* monoclinic RuAl15Bi8As8 [C2, monoclinic]: r2SCAN+rVV10 cell volume V (Z = 2) 1709 Å³, volume per atom 26.70 Å³
* Au3NbTe4 [P-43m]: TM unit cell volume (Z = 1) 234.4 Å³
* Cu5PdSn2 [I4/mmm]: DFT-PBEsol volume of the unit cell 227.2 Å³, number of atoms in the cell 16
* monoclinic MnPtSe4 [C2/m, monoclinic]: r2SCAN+rVV10 unit cell volume 254.9 Å³, number of atoms in the cell 12